Calculated properties

MgHf2Zr3 [P4/mmm] by r2SCAN meta-GGA (remark: metallic, and in good metals electrons carry most of the heat) => Pugh's ratio B/G 2.00, longitudinal acoustic velocity 4.04 km/s, transverse wave speed c_T 2.21 km/s, v_m 2.47 km/s, characteristic Debye temperature Θ 258 K, theoretical minimum κ_L 0.58 W/(m·K)
VTc2Si [Fm-3m] by r2SCAN meta-GGA => e-ph-limited resistivity at room temperature, minimised over current direction 11.77 μΩ cm
Ge(TeO3)2 [P21/c], interstitial O, in the growth that favours it most by r2SCAN with HSE06 band edges (remark: further charges may be stable) => formation energy with the Fermi level at midgap 2.35 eV
HfSnSSe3 [P3m1], at 2 GPa by DFT-LDA (remark: doubtful: the gap is so narrow that the bands may be crossed or inverted) => calculated E_g (direct) 1.117 eV
CuAl3Se5 [P1], at 300 K by r2SCAN meta-GGA => 50% thermal conductivity accumulation frequency at 100 nm grain size 45 1/cm, 90% thermal conductivity accumulation frequency at 100 nm grain size 108 1/cm
Ni2AgCuIn8 [P422] by MACE-MPA-0 (machine-learned potential) => formation enthalpy -0.1 eV per atom
CaAlSi4 [R-3m] by r2SCAN meta-GGA => visible light transmission (VLT) at 10 nm film thickness 29 %, plasmonic quality factor −ε_1/ε_2 at 250 nm 0.74, 250 nm reflectivity 64 %, absolute reflectance anisotropy between polarizations at 250 nm 1 points
CoMoSeO6 [P21212] by HSE06 hybrid DFT => max. abs. magnetic moment per Co atom (within atomic spheres) 2.62 μB
Y2FeRhAl4 [Amm2] by r2SCAN meta-GGA => density of states at the Fermi level 0.65 per eV per atom
BaSr5Te6 [C2/m], at 600 K by r2SCAN+rVV10 => phonon thermal conductivity (κ_ph) 3.2 W/(m·K), isotope-pure lattice thermal conductivity (LTC) 3.2 W/(m·K), lattice thermal conductivity including grain-boundary scattering (100 nm grains) 2.5 W/(m·K), lattice thermal diffusivity 2.9 mm²/s, isochoric volumetric heat capacity 1.08 MJ/(m³ K), heat-capacity-weighted anharmonic phonon linewidth as a percentage of frequency 2.4
Y7Pd2Pt2 [Imm2] by r2SCAN meta-GGA => maximum integrated spin magnetization within an atomic sphere 0.15 μB
Ce6PuO12 [R-3] by r2SCAN+U => m(Ce) 0.64 μB, m(Pu) 3.57 μB
Li2O [Fm-3m], interstitial Li, in the growth that favours it most by r2SCAN with HSE06 band edges => formation energy with the Fermi level at midgap 0.89 eV
LaHfAu2Ga2 [P-6m2] by r2SCAN meta-GGA => formation enthalpy -0.7 eV per atom
Ca2B5 [C2/c] by r2SCAN meta-GGA => absorption cross section per particle volume (C_abs/V) for a small sphere immersed in water, 400 to 700 nm 21 μm²/μm³, absorption cross section per particle volume (C_abs/V) for a small sphere immersed in water, 700 to 1350 nm 11 μm²/μm³
RbNaSrCl4 [P21/m] by r2SCAN+rVV10 => electron mass parallel to the b-axis 0.47 mₑ, electron effective mass m* along a direction tilted 2° from the reciprocal axis a* 0.48 mₑ, electron effective mass m_e* at 2° from c 0.49 mₑ
Ge(100)–GeO2 interface by r2SCAN with HSE06 band edges (remark: a learned potential made the glass; this method missed its lab check) => VBO (barrier for holes from Ge into GeO2) 3.05 eV, internal photoemission threshold 1.74 eV [observed: the interface of Ge with GeO2: valence band offset 3.8 eV (Ge's edge is the higher)]
rock-salt CaO [Fm-3m], interstitial H, in the growth that favours it most by r2SCAN with HSE06 band edges => formation energy with the Fermi level at midgap 1.72 eV
CrAu3 [Pm-3m], spins parallel by r2SCAN meta-GGA => calculated bandgap energy 0.0 eV
antiperovskite Sr3SnO [Pm-3m] by HSE06 + spin-orbit coupling => relaxation-time-normalized electrical conductivity of the undoped crystal at room temperature 0.91 ×10¹⁸ per Ω m s, relaxation-time-normalized electrical conductivity of the undoped crystal at 600 K 2.2 ×10¹⁸ per Ω m s, relaxation-time-normalized electrical conductivity of the undoped crystal at 900 K 4.0 ×10¹⁸ per Ω m s
Y2AgGa [Amm2] by MS-PBEl => volume per atom 24 Å³/atom
BiTeO4 [C2] by r2SCAN meta-GGA => elastic constant C44 46.1 GPa, elastic constant C55 49.2 GPa, elastic constant C66 33.5 GPa, elastic constant C15 -5.0 GPa, elastic constant C25 -6.4 GPa, elastic constant C35 7.3 GPa
Hg3PaSe2Br6 [C2/m] by HSE06 hybrid DFT => max. abs. magnetic moment per Hg atom (within atomic spheres) 0.22 μB, max. abs. magnetic moment per Se atom (within atomic spheres) 0.14 μB
MnPd2In [Fm-3m], at 10 GPa by rMS-RPBEl => magnetic moment per atom 1.1 Bohr magnetons per atom
NbRuCo2 [P4/mmm], +4.5% shear strain between [001] and [110] by HSE06 hybrid DFT (remark: without LO-TO splitting) => highest Γ-point phonon frequency 274 1/cm
lanthanum tantalate [P2/c] by r2SCAN meta-GGA => first-neighbor distance r(Ta–O) 1.87 Å, first-neighbor distance r(La–O) 2.42 Å
FrGd2CuS4 [Cmcm] by r2SCAN+rVV10 => antiferromagnetic-to-paramagnetic transition temperature 9.9 K, T_MFA 15 K, Weiss temperature θ_W -18 K, total magnon bandwidth W_mag 1.2 meV, speed of the fastest magnons 0.59 km/s, slowest magnon speed 0.42 km/s
Mg2GaBiO6 [R3], -4.5% biaxial strain in the (10-10) plane, other dimensions held by DFT (PBEsol) => lowest Γ-point phonon frequency excluding acoustic modes (imaginary reported as negative) 185.8 1/cm, mean high-frequency relative permittivity 4.870, directionally averaged long-wavelength refractive index 2.207
Ba7TeSe5 (0 1 0) [Cmcm], terminated by 2 Ba, with 2 Se beneath and, on the other side, terminated by 2 Ba, with 2 Ba and Te beneath by r2SCAN+rVV10 => surface energy averaged over both terminations 0.80 J m⁻², mean surface stress (f_xx + f_yy)/2 (tension positive) -0.4 N/m
Mg2LaHgP3 [P63/mmc], +2.4% uniaxial strain along [11-20] by CHGNet 0.3.0 (machine-learned potential) => lowest Γ-point phonon frequency excluding acoustic modes (imaginary reported as negative) 17.71 1/cm
La2FeSnO6 [R-3], neutral Fe-on-La antisite, 40-atom cell by r2SCAN meta-GGA (remark: not the ground state) => total spin magnetic moment of the cell 21 μB
antiperovskite Nd3InN [Pm-3m] by r2SCAN meta-GGA => temperature coefficient of resistivity at room temperature 0.37 % per K, specific electrical resistance at 77 K 5.2 μΩ cm, 8 nm wire resistivity at room temperature along the best of three axes 54 μΩ cm, current-weighted electron mean free path at room temperature 8.7 nm, Drude relaxation time at room temperature 15 fs, carrier thermal conductivity at room temperature according to the Wiedemann–Franz law 24 W/(m·K)